Computed values

Mn2NaK3Cl9 in P-3m1; hybrid DFT (HSE06); theoretical energy band gap 0.00 eV
Bi3Sn2Ca2 in C2/m; r2SCAN+rVV10; real part ε_1 of the complex permittivity for 633 nm light 12; imaginary part of the dielectric function at 633 nm 23
crystalline Ta3YN4 gate on amorphous Al2O3; r2SCAN with HSE06 band edges (remark: a learned potential made the glass; doubtful); p-SBH 4.756 eV
rock-salt YAs in Fm-3m, dilute Sn solute; DFT (r2SCAN) (remark: it replaces As; with a chemical potential of -3.63 eV for the replaced atom); enthalpy of solution from the pure element -0.72 eV
In9Au4Sr11 in Cmmm; DFT (r2SCAN); density of states at the Fermi level 0.40 per eV per atom
Lu2SrO4 in Fd-3m; DFT (r2SCAN); distance between the nearest lutetium and oxygen atoms 2.24 angstrom; distance between the nearest strontium and oxygen atoms 2.38 angstrom
Sn2NaCsBr6 in R3; r2SCAN+rVV10; bromine 4p band centre (filled states only, valence band top at zero) -2.91 eV
Ir2Mn in Cmmm, +3.6% uniaxial strain along [010]; DFT (PBEsol); theoretical energy band gap 0.00 eV
Pt3Co2 in Cmmm; PET-OMat-S (machine-learned potential); min. optical phonon freq. at Γ (imag. as negative) 72.26 cm-1
Pd2GeO6 in C2/m; hybrid DFT (HSE06); electronic contribution to the dielectric constant 6.28; n 2.51; birefringence magnitude 1.063; reflectance in the transparent region below the gap 0.185; optical polarizability 15.3 Å³ per formula unit
InCa3P3 in Pnma, substitutional magnesium impurity at the indium site, in the growth that favours it most; r2SCAN with HSE06 band edges; formation energy in the 0 charge state with the Fermi level at the valence band maximum 0.84 eV; formation energy in the -1 charge state with the Fermi level at the valence band maximum 0.86 eV
BeLuGe in P-6m2, (0001)-oriented surface; r2SCAN+rVV10; surface formation energy 2.20 J/m^2
Sr2ZnP2 in Ibam, at 600 K; r2SCAN+rVV10; cubic-to-harmonic force ratio in percent at classical thermal displacements 27; percentage contribution of four-phonon processes to the scattering of heat-carrying phonons 10; Wigner coherence term as a percentage of total κ_L 14
BiScCa in P4/nmm; r2SCAN+rVV10; mean Ca Bader volume 15.9 Å^3; mean Sc Bader volume 18.9 Å^3; mean Bi Bader volume 50.3 Å^3
GaLa2N3 in C2/c, nitrogen-on-gallium antisite; r2SCAN with HSE06 band edges; number of unpaired electrons per defect of charge +2 0.00; number of unpaired electrons per defect of charge 0 0.00; number of unpaired electrons per defect of charge -1 1; number of unpaired electrons per defect of charge -2 0.00
VTi2Se4 in C2/m; hybrid DFT (HSE06); theoretical energy band gap 0.93 eV
RuY6Cl10 in P-1; r2SCAN+rVV10; m_e* (7° from [110]) 4.0 m_e; m_e* (27° from [101]) 7.4 m_e; m_e* (19° from [011]) 22 m_e
Zn3AuNi2 in P4/mmm; DFT (r2SCAN); C11 217 GPa; C12 109 GPa; C13 143 GPa; C33 161 GPa; C44 58.2 GPa; C66 56.3 GPa
Zn4Se3S in P-43m, substitutional fluorine impurity at the selenium site, in the growth that favours it most; r2SCAN with HSE06 band edges; defect formation energy E^f for a mid-gap Fermi level 1.04 eV
β-Ca3N2; the study of doping limits (r2SCAN, against HSE06's band edges); upper limit of the Fermi level under n-type doping, measured down from the CBM -0.75 eV; VBM-referenced Fermi energy at the hole-doping limit 0.57 eV
Eu2H3Cl in P-3m1; DFT (r2SCAN); largest local spin magnetic moment μ_spin 6.747 μ_B
Ni4NbZr4P4 in I4/m; DFT (r2SCAN); formation energy -1.13 eV atom⁻¹
PtRh2Ti in P4/mmm; DFT (r2SCAN); bare intraband plasma frequency ħω_p 5.50 eV; lowest unscreened intraband plasma energy over electric-field directions 5.44 eV; lowest-energy plasmon 9.36 eV; solar absorptance α_s (opaque) 36 %; daylight transmittance of a 10 nm film 9 %; width of the photon-energy range with hyperbolic dispersion 0.00 eV
CaCu5-type Pt5Nd, (10-11)-oriented surface, outermost layer half a layer of Pt, subsurface Pt and NdPt2; DFT (r2SCAN); surface formation energy 1.87 J/m^2